DFT results

crystal  space group  method  result
Ta2WOs  Fm-3m, no. 225  r2SCAN  volume of the conventional unit cell (Z = 4) 262.1 Å³
LiVCoAl  F-43m, no. 216  r2SCAN  volume of the conventional unit cell (16 atoms) 187.6 Å³
TlLuTe2  P63/mmc, no. 194  r²SCAN+rVV10  volume of the conventional unit cell 265.8 Å³; number of atoms in the cell 8; volume per atom 33.22 Å³
TaV3Co2  Fmm2, no. 42  HSE06  volume of the conventional unit cell (24 atoms) 312.0 Å³